| compound | space group | functional | remark | result |
|---|---|---|---|---|
| K$_{5}$PaSe$_{5}$ | #12 | r2SCAN+rVV10 | - | unit-cell volume 759.7 Å³; number of atoms in the cell 22; volume per atom 34.53 Å³ |
| N$_{5}$NbNiTi$_{2}$ | #8 | r²SCAN | - | unit-cell volume (Z = 2) 191.3 Å³ |
| gamma-Cu3Sn | Fm-3m | PBEsol | - | unit-cell volume 222.5 Å³; number of formula units Z 4 |
| Th3ScAl8 | P6/mmm | r²SCAN | - | unit-cell volume 271.9 Å³; number of formula units Z 1 |
| monoclinic InGaO3 | C2/m | PBE | - | unit-cell volume 257.5 Å³; number of atoms in the cell 20; volume per atom 12.87 Å³ |
| O$_{10}$P$_{2}$TaV | #8 | PBE+U | - | unit-cell volume (28 atoms) 354.1 Å³ |
| Ce$_{2}$Ga$_{10}$Pd | #139 | r²SCAN | - | unit-cell volume 500.8 Å³; number of atoms in the cell 26 |
| CaPdSi3 | I4mm | r²SCAN | - | unit-cell volume (Z = 2) 176.0 Å³ |
| K$_{2}$Sb$_{6}$Sn$_{2}$Zn$_{3}$ | #217 | r²SCAN | - | unit-cell volume (Z = 4) 1550 Å³ |
| potassium bisulfide (KSH) | #11 | r²SCAN | - | unit-cell volume (6 atoms) 138.8 Å³ |
| B$_{2}$K$_{2}$O$_{6}$V | #166 | r2SCAN+rVV10 | - | unit-cell volume (hexagonal axes) 375.2 Å³; number of atoms in the cell 33 |
| AlC$_{2}$MgW$_{4}$ | #187 | LDA | - | unit-cell volume (Z = 1) 105.9 Å³ |
| Sc2Mo2B3 | P-1 | HSE06 | - | unit-cell volume 98.09 Å³; number of formula units Z 1 |
| BeCd$_{2}$SSe$_{2}$ | #44 | HSE06 | - | unit-cell volume (Z = 2) 280.4 Å³ |
| Mo$_{2}$PtS$_{8}$Sn | #187 | BEEF-vdW | doubtful: it relaxed to a cell whose proportions differ from the given one's by over 8% | unit-cell volume (Z = 1) 256.4 Å³ |
| Bi$_{2}$Ca$_{4}$O | #139 | PBEsol | - | unit-cell volume (14 atoms) 361.3 Å³ |
| Ag10PtAu | Fmmm | BEEF-vdW | - | unit-cell volume (Z = 4) 876.7 Å³ |
| V3Cr5 | P4/mmm | r²SCAN | - | unit-cell volume (Z = 1) 95.51 Å³ |
| CaNb$_{5}$O$_{16}$V | #38 | PBE+U | - | unit-cell volume (46 atoms) 596.6 Å³ |
| N$_{3}$TaZn$_{2}$ | #36 | HSE06 | - | unit-cell volume 304.8 Å³; number of atoms in the cell 24; volume per atom 12.70 Å³ |
| CH$_{3}$Cl | #14 | rVV10 | - | unit-cell volume 242.1 Å³; number of formula units Z 4 |
| Nb$_{11}$Ta | #65 | HSE12s | - | unit-cell volume 428.4 Å³; number of formula units Z 2; volume per atom 17.85 Å³ |
| Cu$_{2}$H$_{12}$SiSn | #2 | PBEsol | - | unit-cell volume 150.9 Å³; number of atoms in the cell 16; volume per atom 9.431 Å³ |
| Pb$_{7}$SnTe$_{8}$ | #225 | r2SCAN+rVV10 | - | unit-cell volume 2168 Å³; number of atoms in the cell 64 |
| O$_{6}$RbTaTe | #74 | r²SCAN | - | unit-cell volume 542.2 Å³; number of atoms in the cell 36 |
| B$_{2}$Fe$_{3}$Mn | #42 | HISS | - | unit-cell volume (24 atoms) 239.4 Å³; volume per atom 9.973 Å³ |
| Au$_{6}$EuSi$_{3}$ | #12 | r²SCAN | - | unit-cell volume 790.0 Å³; number of formula units Z 4; volume per atom 19.75 Å³ |
| SnSi2O6 | C2 | rigid-ion Morse (force field) | - | unit-cell volume 266.7 Å³; number of atoms in the cell 18; volume per atom 14.82 Å³ |
| Bi$_{2}$O$_{2}$Se$_{3}$Sr$_{2}$ | #12 | HSE06 | - | unit-cell volume 446.2 Å³; number of formula units Z 2 |
| Ca2TiSe4 | Pbam | r²SCAN | - | unit-cell volume 345.8 Å³; number of formula units Z 2 |
| CFeRuS | #31 | PBEsol | - | unit-cell volume 85.85 Å³; number of atoms in the cell 8 |
| ordered Zr$_{0.5}$Ti$_{0.5}$Si | #47 | PBEsol | - | unit-cell volume 63.25 Å³; number of atoms in the cell 4 |